Formula	Space group	Method	Conduction-band effective mass [m_0]
PbCrIO6	P312, no. 149	r²SCAN	1.40